Computed values

triclinic CoLaN₃ [P1̄]
functional: DFT (r2SCAN)
C24: 14.4 GPa
C25: 9.9 GPa
C26: -12.2 GPa
C34: 34.8 GPa
C35: 21.5 GPa
C36: 15.5 GPa

orthorhombic ZrTb₂S₅ [Pnma]
functional: hybrid DFT (HSE06)
remark: 4f levels left out
computed E_g^dir: 1.97 eV